Calculated properties

crystal	space group	system	expt.	functional	remark	result
Ca3Al2Si2Te2	R-3m	temperature: 300	-	Boltzmann equation in PET-MAD, on a structure that the potential relaxed and DFT didn't	-	mean lattice thermal conductivity at 300 K by the Boltzmann equation in a learned potential 4.42 W/(m K); lattice thermal conductivity in its best direction at 300 K by the Boltzmann equation in a learned potential 4.94 W/(m K); lattice thermal conductivity in its worst direction at 300 K by the Boltzmann equation in a learned potential 3.38 W/(m K); ratio of the best direction's lattice thermal conductivity to the worst's at 300 K by the Boltzmann equation in a learned potential 1.46; mean lattice thermal conductivity with one isotope of each element at 300 K by the Boltzmann equation in a learned potential 4.53 W/(m K); mean width of the phonons, as a share of their frequency, at 300 K by the Boltzmann equation in a learned potential 1.07 %
tetragonal MgBeSn2P4	I-4, no. 82	O-on-P substitution (O_P)	-	r²SCAN with HSE06 band edges	-	unpaired electrons (charge +1) 0.00; unpaired electrons (charge 0) 1; unpaired electrons (charge -1) 0.00
hexagonal CdAl2C	P63/mmc, no. 194	-	-	MACE-MPA-0 (machine-learned potential)	-	formation energy 0.03 eV/atom
tetragonal Sr3ScIn12	P4/mmm, no. 123	Pb-on-In substitution (Pb_In) (site 3 of 5), 1 of 24 replaced	-	r2SCAN	doubtful: it includes the strain energy of another functional's geometry	substitution energy -0.06 eV
monoclinic K2PtF8	C2/m, no. 12	-	-	r2SCAN	-	magnetic moment 0.00 μB/atom
monoclinic Zr3Fe2Pd2As4	Pm, no. 6	-	-	r2SCAN	metallic, and in good metals electrons carry most of the heat	bulk over shear modulus 2.02; longitudinal sound speed 5.13 km/s; transverse sound speed 2.80 km/s; mean sound speed 3.13 km/s; Debye temperature 358 K; minimum lattice thermal conductivity 0.88 W/(m K)
hexagonal lanthanum oxide	-	+2.4% (10-10) biaxial strain, out-of-plane dimension fixed	unstrained La2O3 (P-3m1): refractive index = 2.03 (at 589 nm, only one index listed)	HSE06+BSE	doubtful	binding energy of the lowest direct exciton 0.522 eV; refractive index at 589 nm with excitons 2.201
Ca2Ir2Ga3Sn	Cm	-	-	r2SCAN	-	permittivity at 633 nm (ε1) -5.3; permittivity at 633 nm (ε2) 13
TiOBr	Pmmn	at 600 K	-	r²SCAN+U+rVV10	-	median speed (heat carriers along the best direction) 2.9 km/s; median lifetime (heat carriers along the best direction) 1.5 ps
SnZnS2	-	two-dimensional crystal, 180°-twisted bilayer, S-on-S stacking	-	LDA	-	density of states within about 0.2 eV of the Fermi level 0.251 states/eV per atom
trigonal TeSe2	P-3m1, no. 164	-	-	r²SCAN+D4	-	formation energy 0.01 eV/atom
rhombohedral MnS2 (manganese disulfide)	R-3m, no. 166	-	-	r²SCAN+rVV10	-	layer electron affinity 5.44 eV; layer net moment 3 μB per formula unit; layer thickness between outermost nuclei 2.62 Å; layer strain when freed -0.2 %; layer spacing in the crystal 5.68 Å; shortest contact between layers 3.59 Å
Ca5Ga2Sb6	Pbam	(110) surface, ending in Ga over Sb	-	r²SCAN+rVV10	-	work function 4.76 eV
trigonal HfTaSnTe6	P3m1, no. 156	ε_[11-20] = +1%, uniaxial	-	MVS	-	density of states within about 0.2 eV of the Fermi level 0.312 states/eV per atom
monoclinic Rb4Hf3S14	C2/c, no. 15	-	-	r²SCAN+rVV10	-	cohesive energy with spin-orbit coupling 4.39 eV/atom
monoclinic BiSc3S6	P21/m, no. 11	-	-	HSE06	-	calculated least direct gap 2.45 eV; calculated band gap with spin-orbit coupling 1.97 eV; calculated least direct gap with spin-orbit coupling 2.08 eV
monoclinic Li2HfO3 (lithium hafnate)	C2/c, no. 15	Nd-on-Li substitution (Nd_Li), site 4e, (x, y, z) = (0, 0.24, 0.25), μ limit with the lowest defect E_form	-	r²SCAN with HSE06 band edges	-	formation energy with Fermi level in mid gap -0.78 eV
monoclinic LiCoPO4 (lithium cobalt phosphate)	C2/c, no. 15	-	-	r²SCAN+U	-	gap slope with pressure -12.0 meV/GPa; calculated gap slope with log volume 1.51 eV; calculated least direct gap slope with log volume 1.51 eV; log moment slope with log volume 0.01; hydrostatic bulk modulus 126 GPa
orthorhombic NiRhPt	Cmcm, no. 63	-	-	r2SCAN	-	interband ε2 (3 eV) 12; interband ε2 (5 eV) 5.1
rhombohedral LaCaPO	R-3m, no. 166	-	-	mBEEF	-	calculated band gap 2.57 eV
Pd2Ga/InGaAs2(110) contact	-	-	-	r2SCAN	-	interface energy 0.68 J/m²
monoclinic Ca2ZnAsN	P21/m, no. 11	-	-	r2SCAN	-	mean phonon frequency (Ca) 190 cm-1; mean phonon frequency (Zn) 171 cm-1; mean phonon frequency (As) 146 cm-1; mean phonon frequency (N) 404 cm-1
Mn2Fe2PtNi3	I4mm	-	-	PBEsol	-	transverse speed of sound in a polycrystal 3.227 km/s; elastic Debye temperature 475.6 K
monoclinic Au6AlGe2	C2/m, no. 12	-	-	r2SCAN	-	states at the Fermi level per eV per atom of its element (Au 5d) 0.097; states at the Fermi level per eV per atom of its element (Al 3p) 0.35; states at the Fermi level per eV per atom of its element (Ge 4s) 0.070; states at the Fermi level per eV per atom of its element (Ge 4p) 0.46
triclinic C24H14F12N4O8Rh2	P-1, no. 2	-	-	r²SCAN+rVV10	-	formation energy -0.65 eV/atom
orthorhombic La2AgGaS5	Cmc21, no. 36	-	-	r²SCAN + spin-orbit coupling	The undoped crystal's own electrons and holes change the coefficient by 10 μV/K or more up to 10¹⁸ per cm³ at 900 K, and the second set's often at heavier doping and lower temperature too. Those values hang on the gap, and on giving electrons and holes the same relaxation time. r2SCAN usually makes a gap too narrow. HSE06 gives these bands a gap of 2.11 eV	undoped conductivity over relaxation time (a, 900 K) 0.0045 ×10¹⁸ per Ω m s; undoped conductivity over relaxation time (b, 900 K) 0.00027 ×10¹⁸ per Ω m s; undoped conductivity over relaxation time (c, 900 K) 0.00098 ×10¹⁸ per Ω m s
orthorhombic Ba4Ga3Ge	Pmm2, no. 25	-	-	r2SCAN	-	density of states within about 0.4 eV of the Fermi level 0.804 states/eV per atom
orthorhombic Ba2YGaTe5	Cmc21, no. 36	T/K = 300	-	r²SCAN+rVV10	-	lattice thermal conductivity 1.4 W/(m K); isotopically pure lattice thermal conductivity 1.4 W/(m K); lattice thermal conductivity in 100 nm grains 1.1 W/(m K); lattice thermal diffusivity 1.2 mm²/s; isochoric heat capacity 1.14 MJ/(m³ K); heat capacity weighted anharmonic linewidth percent of frequency 1.6
tetragonal Y2MoO6	I41/acd, no. 142	-	-	r2SCAN	-	rms displacement along one axis at 0 K (Y) 0.035 Å; rms displacement along one axis at 0 K (Mo) 0.038 Å; rms displacement along one axis at 0 K (O) 0.059 Å
triclinic LiWCl6	P1, no. 1	-	-	r²SCAN+U+rVV10	-	electron mass (at 10° from [1−10]) 4.2 m_e; electron mass (at 10° from [110]) 5.6 m_e; electron mass (at 3° from the normal to the ab plane) 38 m_e
changchengite (BiIrS)	-	O-on-S substitution (O_S), growth conditions giving the lowest defect formation energy	-	r²SCAN with HSE06 band edges	further charges may be stable	formation energy with Fermi level in mid gap 1.79 eV
monoclinic Zn2IBr5	C2, no. 5	-	-	r²SCANh	-	static dielectric constant 5.8